Crystal & Space group & Theory & Result \\
\hline
AsOF & No. 4 & rVV10 & unit cell volume (Z = 2) 99.35 Å³ \\
Sr$_{5}$Ca$_{3}$Ni$_{2}$S$_{12}$ & No. 155 & DFT-PBEsol & unit cell volume (hexagonal axes) 1451 Å³; number of formula units Z 3; volume per atom 21.99 Å³ \\
Zr$_{4}$In$_{2}$BO & No. 164 & DFT-r2SCAN & unit cell volume 149.4 Å³; number of atoms in the cell 8 \\
LaTe (lanthanum monotelluride) & No. 194 & r2SCAN+rVV10 & unit cell volume 138.0 Å³; number of atoms in the cell 4 \\
cubic argentous oxide & - & LDA+U & unit cell volume 99.69 Å³; number of formula units Z 2; volume per atom 16.62 Å³ \\
half-Heusler niobium iron antimonide & - & MS2 & unit cell volume 204.4 Å³; number of atoms in the cell 12 \\
MoCoSi & No. 11 & DFT-r2SCAN & unit cell volume (Z = 6) 224.5 Å³; volume per atom 12.47 Å³ \\
SrPbCu$_{2}$O$_{2}$S$_{2}$ & No. 156 & rev-vdW-DF2 & unit cell volume 151.2 Å³; number of atoms in the cell 8; volume per atom 18.90 Å³ \\
RbNaCd3O4 & Cm & DFT-r2SCAN & unit cell volume 306.5 Å³; number of formula units Z 2; volume per atom 17.03 Å³ \\
VW$_{7}$Mo$_{4}$Pd$_{4}$ & No. 107 & DFT-PBEsol & unit cell volume (Z = 2) 484.2 Å³ \\
Ca$_{3}$TiCAs$_{2}$ & No. 187 & MACE-MPA-0 (machine-learned potential) & unit cell volume 160.1 Å³; number of formula units Z 1; volume per atom 22.87 Å³ \\
BaSr$_{3}$Te$_{2}$Br$_{4}$ & No. 6 & rVV10 & unit cell volume (10 atoms) 380.6 Å³; volume per atom 38.06 Å³ \\
PtCu$_{2}$Sn$_{4}$ & No. 166 & DFT-r2SCAN & unit cell volume (hexagonal axes, Z = 3) 429.4 Å³ \\
MgW$_{2}$O$_{6}$ & No. 60 & r2SCAN+U & unit cell volume (36 atoms) 402.5 Å³ \\
Sc$_{2}$CrInC & No. 123 & DFT-r2SCAN & unit cell volume 84.80 Å³; number of atoms in the cell 5; volume per atom 16.96 Å³ \\
CdBr$_{2}$ (cadmium(II) bromide) & No. 164 & PBE+D3(BJ) & unit cell volume 262.4 Å³; number of atoms in the cell 9 \\